| compound | space group | functional | ⟨ε2^inter⟩ (800–2500 nm) |
|---|---|---|---|
| LaPtSn2 | #63 | r²SCAN | 22 |
| Ti2IrPt | #65 | r²SCAN | 25 |
| Ti2WRh9 | #123 | r²SCAN | 42 |
| Ti3NbRu4 | #47 | r²SCAN | 29 |
| CaCrFeC2 | #119 | r²SCAN | 18 |
| YRhGe3 | #31 | r²SCAN | 43 |
| CaPd4Au8 | I4/mmm | r²SCAN | 38 |
| SmTl | #221 | r²SCAN | 39 |
| Mg2PdSi2 | #127 | r²SCAN | 6.3 |
| Sr2NiSn2 | #12 | r²SCAN | 17 |
| La5Zn2Sn5 | C2/m | r²SCAN | 29 |
| Mg2Au4Zn3 | C2/m | r²SCAN | 44 |